DFT results

1. P₂S₂Se (Immm): r2SCAN cell volume 185.8 Å³, number of formula units Z 2
2. Pb₃SnSe₂Te₂ (Pmmm): r2SCAN cell volume 254.3 Å³, number of atoms in the cell 8
3. CsNS₃ (R3m): r2SCAN cell volume (hexagonal axes) 436.4 Å³, number of atoms in the cell 15
4. Li₂MgZr₂N₄ (R3̄m): r2SCAN cell volume (hexagonal axes) 288.9 Å³, number of formula units Z 3
5. CaGaB₃O₇ (Cmme): r2SCAN cell volume 420.0 Å³, number of formula units Z 4, volume per atom 8.750 Å³
6. Sb₂Ga₂Al₃As₇ (R3m): r2SCAN cell volume (hexagonal axes) 1084 Å³, number of formula units Z 3
7. Hg₅Zn₃SSe₇ (R3m): PET-OMat-S (machine-learned potential) cell volume (hexagonal axes, 48 atoms) 1322 Å³
8. CrCu₂ScN (P4/mmm): PBEsol cell volume 61.50 Å³, number of atoms in the cell 5
9. Zr₃GeO₈ (I4̄2m): PBE cell volume 269.8 Å³, number of atoms in the cell 24
10. BaBeTiO4 (Cm): r2SCAN cell volume (Z = 2) 213.5 Å³
11. Y3Cu2 (Cmmm): PBEsol cell volume 231.5 Å³, number of atoms in the cell 10, volume per atom 23.15 Å³
12. Ta₂Rh₅Pt (Pbam): r2SCAN cell volume 233.6 Å³, number of formula units Z 2